Computed values

IrSi2As3 (P21/m); r²SCAN; volume 19.8 Å³ per atom